Compound & Symmetry & Case & Method & Result \\
\hline
SrCdBiF & P4/nmm & - & r2SCAN meta-GGA & calculated smallest valence-to-conduction band gap at the same k-point 0.861 eV \\
Y5Si3 & P63/mcm & neutral Y vacancy, site 4d at 1/3 2/3 0, Y-rich & r2SCAN meta-GGA & unrelaxed defect formation energy 2.98 eV \\
AgHgAsS3 & Cc & - & r2SCAN meta-GGA & elastic modulus c46 -6.2 GPa \\
Ti3Ga2N & P4132 & interstitial S & r2SCAN meta-GGA & ΔM_tot of the cell on adding one S atom 0.00 Bohr magnetons \\